With r2SCAN+rVV10, we obtain for rock-salt ScBi (Fm-3m) a Bader volume averaged over Sc sites of 12.7 Å³ and a Bader volume averaged over Bi sites of 40.8 Å³. Calculations on SnInRh$_4$Mg$_2$ (P4/mmm) with r²SCAN yield a bulk elastic modulus of 160 GPa. With optPBE-vdW, we obtain for MnBGe (P2$_1$/m) a density of electronic states g(E) within roughly 0.2 eV on either side of the Fermi level of 0.248 states/eV per atom. Calculations on Ag$_3$Hf (P4/nmm) with PET-MAD-S 1.6 (machine-learned potential) (remark: without LO-TO splitting) yield a highest optical phonon frequency at Γ of 165 cm-1. Calculations on Zn$_2$K$_3$F$_7$ (I4/mmm) with G0W0+BSE yield a binding energy of the lowest Q = 0 exciton of 1.719 eV, a lowest optically allowed excitonic transition energy of 8.842 eV, a strong optical absorption onset E$_{onset}$ at 10 μm⁻¹ of 8.894 eV, a reflectivity at 589 nm of 3.397 %, an optical constant n at 589 nm of 1.452 and an optical constant n at 193 nm of 1.554. Calculations on TiOF (P41212) with r2SCAN+U yield a conduction-band effective mass of 2.80 m_e. Calculations on Nb$_3$Ge deposited on Ge(111) with r2SCAN with HSE06 band edges yield a Schottky barrier height for electrons of 0.25 eV and a Schottky barrier height for holes of 0.40 eV. Calculations on MnCr$_4$ (C2/m) with r²SCAN yield an elastic constant C$_{11}$ of 204 GPa, an elastic constant C$_{12}$ of 48.4 GPa, an elastic constant C$_{13}$ of 15.2 GPa, an elastic constant C$_{22}$ of 184 GPa, an elastic constant C$_{23}$ of 44.7 GPa and an elastic constant C$_{33}$ of 205 GPa. With r²SCAN, we obtain for Ir$_2$BaB$_2$ (I4/mmm) an elastic constant C$_{11}$ of 300 GPa, an elastic constant C$_{12}$ of 104 GPa, an elastic constant C$_{13}$ of 35.7 GPa, an elastic constant C$_{33}$ of 137 GPa, an elastic constant C$_{44}$ of 32.3 GPa and an elastic constant C$_{66}$ of 148 GPa. Calculations on Fe3Cd (Pm-3n) with MACE-MPA-0 (machine-learned potential) yield a ΔE$_f$ of 0.36 eV atom⁻¹. With rVV10, we obtain for a freestanding sheet of TcAg$_2$Br$_6$ (R$\bar{3}$) (number of layers: 2) an energy of cleavage of 0.36 J m⁻². Calculations on C12H11Br4NO2 (P21) with HSE06 yield a calculated band-gap energy of 5.07 eV. With r2SCAN+rVV10, we obtain for C22H30MgO10 (P-1) an energy above the convex hull of 152 meV/atom, a cohesive energy of the solid of 4.75 eV atom⁻¹ and a crystallographic density D$_x$ of 1.44 g/cm^3. Calculations on Sr2AlRuO6 (Fm-3m) (at 600 K) with r²SCAN yield a lattice contribution to the thermal conductivity of 4.3 W/mK, a lattice thermal conductivity κ$_{pure}$ of isotopically pure material of 4.3 W/mK, a lattice thermal conductivity at a grain size of 100 nm of 4.0 W/mK, a lattice thermal diffusivity (D$_{lat}$) of 1.3 mm²/s, an isochoric heat capacity per unit volume of 3.38 MJ/(m³ K) and a heat-capacity-weighted anharmonic phonon linewidth as a percentage of frequency of 4.7. Calculations on GaAlCu$_2$Cl$_8$ (C2) with SOGGA yield a cell volume per atom of 24.4 A^3/atom. With r²SCAN, we obtain for ScNi4Cd (F-43m) an intensity reflection coefficient at 450 nm of 49 %, an intensity reflection coefficient at 550 nm of 59 %, an intensity reflection coefficient at 633 nm of 67 % and an intensity reflection coefficient at 650 nm of 70 %.